DFT results

V2CSb (P6_3/mmc) was studied in DFT-r2SCAN, where its absolute local spin moment on V including SOC equals 0.71 μ_B. the potassium lead chromium fluoride KPbCr2F9 (Pnma) was studied in r2SCAN+U, where its absolute local spin moment on Cr including SOC equals 2.38 μ_B. the potassium nickel plutonium sulfide KNiPuS3 (Cmcm) was studied in DFT-r2SCAN, where its absolute local spin moment on Ni including SOC equals 1.03 μ_B and its absolute local spin moment on Pu including SOC equals 4.05 μ_B. Within DFT-r2SCAN, the lithium actinium neptunium nitride LiAcNp2N4 (Cmcm) is found to have an absolute local spin moment on Np including SOC of 2.37 μ_B. intermetallic Fe2Ni9Ir (P4/mmm) was studied in DFT-r2SCAN, where its absolute local spin moment on Fe including SOC equals 3.18 μ_B, its absolute local spin moment on Ni including SOC equals 0.82 μ_B, its absolute local spin moment on Ir including SOC equals 0.75 μ_B and its net spin moment with SOC equals 13.73 μB per formula unit. Within DFT-r2SCAN, the manganese palladium antimonide Mn2Pd5Sb (Pbam) is found to have an absolute local spin moment on Mn including SOC of 4.26 μ_B. TaV6Ru5 (Immm) was studied in DFT-r2SCAN, where its absolute local spin moment on Ru including SOC equals 0.14 μ_B and its net spin moment with SOC equals 2.14 μB per formula unit. intermetallic FePt9Al2 (P4/mmm) was studied in DFT-r2SCAN, where its absolute local spin moment on Fe including SOC equals 3.61 μ_B. MnPt2 (Cmcm) was studied in DFT-r2SCAN, where its absolute local spin moment on Mn including SOC equals 4.01 μ_B. Within r2SCAN+rVV10, CoCd4Po5 (I-4) is found to have an absolute local spin moment on Co including SOC of 2.27 μ_B. intermetallic LiGdPdSn (F-43m) was studied in DFT-r2SCAN, where its absolute local spin moment on Gd including SOC equals 7.08 μ_B. Within DFT-r2SCAN, BiNpN (P4/nmm) is found to have an absolute local spin moment on Np including SOC of 2.67 μ_B, an absolute local spin moment on N including SOC of 0.19 μ_B and a net spin moment with SOC of 3.14 μB per formula unit. the lead cadmium nickel oxide PbCdNiO4 (Imma) was studied in r2SCAN+U, where its absolute local spin moment on Ni including SOC equals 1.70 μ_B. eta-W3Fe3N was studied in DFT-r2SCAN, where its absolute local spin moment on Fe including SOC equals 2.64 μ_B and its net spin moment with SOC equals 7.99 μB per formula unit. Within r2SCAN+rVV10, the titanium tin telluride Ti4SnTe8 (F-43m) is found to have an absolute local spin moment on Ti including SOC of 0.80 μ_B. Within r2SCAN+U, the thallium nickel cobalt fluoride Tl2NiCo3F12 (C2/m) is found to have an absolute local spin moment on Ni including SOC of 1.72 μ_B and a net spin moment with SOC of 3.00 μB per formula unit. Na2Ni2NpTe4 (C2/m) was studied in r2SCAN+rVV10, where its absolute local spin moment on Ni including SOC equals 0.80 μ_B, its absolute local spin moment on Np including SOC equals 3.39 μ_B and its net spin moment with SOC equals 1.48 μB per formula unit. PbPdIO6 (C2) was studied in DFT-r2SCAN, where its absolute local spin moment on Pd including SOC equals 0.54 μ_B. Fr3Ni2F7 (I4/mmm) was studied in r2SCAN+U, where its absolute local spin moment on Ni including SOC equals 1.73 μ_B. EuAlTeO6 (P312) was studied in DFT-r2SCAN, where its absolute local spin moment on Eu including SOC equals 5.94 μ_B and its net spin moment with SOC equals 5.98 μB per formula unit. the francium neptunium iodide Fr2NpI6 (Fm-3m) was studied in r2SCAN+U, where its absolute local spin moment on Np including SOC equals 3.02 μ_B. Within DFT-r2SCAN, intermetallic Hf2RuGa2 (P4/mbm) is found to have an absolute local spin moment on Ru including SOC of 0.34 μ_B and a net spin moment with SOC of 0.23 μB per formula unit. Within r2SCAN+rVV10, Cs3BiPu2Te6 (C2/m) is found to have an absolute local spin moment on Pu including SOC of 4.80 μ_B. Within r2SCAN+rVV10, the sodium chromium plutonium telluride Na3CrPu2Te6 (C2/m) is found to have an absolute local spin moment on Cr including SOC of 3.37 μ_B, an absolute local spin moment on Pu including SOC of 4.76 μ_B and a net spin moment with SOC of 12.74 μB per formula unit.